{"compound": "TiSi", "space_group": "C2/c", "method": "PBEsol+DMFT", "Sommerfeld coefficient [mJ/(mol K²)]": 1.896}
{"compound": "clinopyroxene ZnSiO₃", "space_group": "C2/c", "method": "r2SCAN", "bulk modulus without zero-point or thermal effects [GPa]": 69, "Cp(300 K) [J/(mol K)]": 85.0, "specific heat capacity at 300 K [kJ/(kg K)]": 0.603, "experimental value": "bulk modulus = 75 GPa (clinopyroxene HT-C2/c), heat capacity = 84.8 J/(mol K) (monoclinic, 298 K)"}